PET-MAD-S 1.6 (machine-learned potential) predicts that rhombohedral ordered Mg$_{0.25}$Zn$_{0.75}$Te (space group R3m, #160) has a volume of the conventional unit cell (hexagonal axes, 24 atoms) of 713.5 Å³ and a volume per atom of 29.73 Å³. r2SCAN meta-GGA predicts that cubic AlPaPt$_2$ (space group Fm$\bar{3}$m, #225) has a unit-cell volume of 302.7 Å³ and a number of atoms in the cell of 16.